DFT results

[r2SCAN+rVV10] Pm-3m LaCd(110) on Cmce P(010) (remark: this method failed a lab check: work of separation): work of separation per unit area = 1.30 J m-2
[r2SCAN meta-GGA] Ti5Fe4Ag [P4/mmm, #123]: heat of formation = -0.16 eV atom⁻¹
[r2SCAN+D3(BJ)] Si2GeO6 [Cm, #8] (remark: doubtful: it includes the strain energy of another functional's geometry): mixing enthalpy with respect to C2/m GeO2 and C2/m SiO2 = 24.61 meV atom⁻¹
[r2SCAN shifted to the HSE06 gap with spin–orbit coupling] AgBiP2O7 [P21/c]: long-wavelength refractive index = 1.85, ε_inf = 3.42, refractive index n (λ = 589 nm) = 1.89, Δn (long-wavelength limit) = 0.022, birefringence at 589 nm = 0.024, Abbe number Vd = 33
[r2SCAN meta-GGA] a-Zn0.6Ba0.4O/GaN (remark: a learned potential made the glass): density ρ of the insulating film = 5.11 g/cm3, electronic dielectric constant of the gate insulator = 3.58
[DFT-LDA] AgZn2AlS3O [Cm, #8]: volume per atom = 17.2 Å^3/atom
[r2SCAN meta-GGA] ordered BaLaCuSe1.5S1.5 [Pm, #6], +4.5% biaxial strain in (001), no Poisson relaxation: calculated minimum direct energy gap = 1.213 eV
[r2SCAN+rVV10 shifted to the HSE06 gap] Ge2SiF8 [C2/m, #12]: lowest photon energy with direct absorption coefficient α_dir ≥ 1 μm⁻¹ = 6.37 eV, calculated absorption onset relative to the band gap = 0.17 eV, lowest photon energy with direct absorption coefficient α_dir ≥ 10 μm⁻¹ = 6.91 eV, absorption coefficient at 589 nm from direct transitions = 0.00 per μm, maximum theoretical PV efficiency for a 0.5-micrometer-thick absorber (direct absorption only) = 0.0 %
[r2SCAN+rVV10] glassy Si18.1B8.7Zr8O65.2 (remark: a learned potential made the glass): specific heat capacity in the harmonic approximation at 100 K = 0.245 J g⁻¹ K⁻¹, specific heat capacity in the harmonic approximation at 150 K = 0.373 J g⁻¹ K⁻¹, specific heat capacity in the harmonic approximation at 200 K = 0.479 J g⁻¹ K⁻¹, specific heat capacity in the harmonic approximation at 250 K = 0.567 J g⁻¹ K⁻¹, specific heat capacity in the harmonic approximation at 300 K = 0.641 J g⁻¹ K⁻¹, specific heat capacity in the harmonic approximation at 400 K = 0.752 J g⁻¹ K⁻¹
[HSE06 hybrid DFT] C30H22N2 [P-1, #2]: calculated minimum vertical gap between the valence and conduction bands = 2.90 eV, calculated band gap with SOC = 2.84 eV
[r2SCAN+rVV10] Li2Ca6NiCu3As6 [P-62m], (10-10) surface, no spin: work function = 3.22 eV
[r2SCAN with spin–orbit coupling] NaSbTeSe [R3m, #160]: spin splitting of the valence band = 83 meV, conduction-band spin splitting = 18 meV, conduction-band spin-splitting coefficient α = 0.75 eV Å
[r2SCAN meta-GGA] La3SiN4F [Pnma, #62]: bulk modulus = 136 GPa
[r2SCAN+U] Gd2NiO4 [I4/mmm, #139]: formation energy relative to the convex hull = 144 meV atom⁻¹, ρ = 8.44 g/cm3
[r2SCAN meta-GGA] AuCu3-type UAl3 (remark: in its own antiferromagnetic order): net spin moment = 0.00 μB per atom
[HSE06 hybrid DFT] zinc-blende InN, Mg on the In site (Mg_In): (−/0) level relative to the valence band maximum = 0.15 eV, (−/0) level's depth below the conduction band minimum = 0.32 eV; vs observed: InN (P63mc): defect level above the valence band 0.1 eV (for Mg, acceptor, Mg on In site, approximate value), defect level above the valence band 61 meV (for Mg, acceptor, approximate, low temperature, partially carrier-compensated layers, photoluminescence)
[r2SCAN meta-GGA] Pt4CuZnAl2 [R-3m]: plasma energy ħω_p = 7.21 eV, root mean square (RMS) electron velocity on the Fermi surface = 8.26 ×10⁵ m/s, product of resistivity and mean free path = 8.10 ×10⁻¹⁶ Ω m², ωp,min = 6.81 eV, ħω_p (max) = 7.41 eV, resistivity–mean free path product along the best axis = 7.79 ×10⁻¹⁶ Ω m²
[r2SCAN meta-GGA] Gd2Ag2In [P4/mbm, #127]: electronic density of states near the Fermi level (within about 0.2 eV) = 0.530 states/eV per atom, near-EF spin polarization = 8.58 %, GH = 29.18 GPa, Young's modulus (Voigt–Reuss–Hill average) = 76.90 GPa, C11 = 105.0 GPa, C12 = 48.32 GPa
[r2SCAN with HSE06 band edges] NbRh3/Ga2AsSb (001) interface (remark: this method failed its lab check): n-type Schottky barrier = 0.17 eV, p-type Schottky barrier = 0.24 eV
[r2SCAN with HSE06 band edges] Ho2Si4CN6 [P21/c, #14], N antisite on the Si site (N_Si), crystallographic site 4e, x/a = 0.5, y/b = 0.52, z/c = 0.25 (remark: further charges may be stable; 4f levels left out): (0/+) level relative to the valence band maximum = 2.25 eV, (0/+) level's depth below the conduction band minimum = 2.17 eV, (−/0) level relative to the valence band maximum = 2.47 eV, (−/0) level's depth below the conduction band minimum = 1.95 eV
[r2SCAN meta-GGA] Sc2BiSbO8 [Cmmm, #65], (010) facet, 3.5 Å slab: surface ionization potential = 6.77 eV
[r2SCAN+rVV10] WCl4 [C2/m, #12], (11-1) facet: surface energy = 0.30 J m-2
[PBEsol+SOC] UPt2In [I4/mmm, #139], (001) in-plane biaxial strain of +3%: net spin moment = 0.00 μB per atom
[r2SCAN meta-GGA] CoIr5 [Cmmm, #65]: principal component of the electric field gradient at the cobalt site = 2.53 ×10²¹ V/m², cobalt electric field gradient (EFG) asymmetry parameter = 0.49, absolute value of eQV_zz/h at the cobalt nucleus = 25.7 MHz, highest-frequency Co NQR line = 5.36 MHz
[r2SCAN meta-GGA] Co4Ag4Cu3Ru [Cm]: mean separation ⟨d⟩ between copper and its 11 closest neighbors = 2.638 Å, mean separation ⟨d⟩ between ruthenium and its 11 closest neighbors = 2.679 Å
[r2SCAN meta-GGA] Cu2Zn0.083Mg0.917SiSe4 [Pmn21, #31], random mixed crystal: heat of formation = -0.63 eV atom⁻¹
[r2SCAN+U] La15Cu16SnO48 [P1, #1]: heat of formation = -2.19 eV atom⁻¹
[r2SCAN with hybrid band edges] a-Ta0.7Y0.3O2.2/GaN (remark: a learned potential made the glass; this method failed a lab check: barrier for electrons): CBO (barrier for electrons) = 1.459 eV
[DFT (PBEsol)] VNi6Cd [P4/mmm, #123]: heat of formation = -0.12 eV atom⁻¹
[r2SCAN+rVV10] SnSSe [C2/c, #15], atomically thin sheet, 1 layer thick: conduction band minimum below the vacuum level = 5.17 eV
[r2SCAN meta-GGA] Gd2OS2 [P21/c]: 1D u_rms(Gd) at 298 K = 0.077 Å, 1D u_rms(O) at 298 K = 0.081 Å, 1D u_rms(S) at 298 K = 0.087 Å
[r2SCAN with HSE06 band edges] ordered PbZr0.5Ti0.5O3 [R3m, #160], Ru on the Ti site (Ru_Ti), Δμ at the growth limit of lowest defect ΔHf: formation energy with the Fermi level at midgap = 0.49 eV